First-principles data

HSE06 gives SrB2C2 (I4/mcm) a computed band gap E_g of 0.86 eV.
PBEsol predicts that NaClF (I4/mmm) has a computed band gap E_g of 1.92 eV.
HSE06 predicts that Mg2Sn3O8 (P63mc) has a computed band gap E_g of 4.02 eV.
r2SCAN+U predicts that SrMnF5 (C2/c) has a computed band gap E_g of 2.22 eV.
r2SCAN+D3(BJ) gives WVS3Se (P3m1) (under biaxial strain of +0.5% in the (0001) plane) a computed band gap E_g of 0.00 eV.
an optimally tuned hybrid with spin-orbit coupling gives CuBC4N4 (P-43m) a computed band gap E_g of 5.86 eV.
HSE06 predicts that Sr3La(CN2)2F5 (Cm) has a computed band gap E_g of 5.48 eV.
HSE06 predicts that AmICl (Pnma) has a computed band gap E_g of 2.11 eV.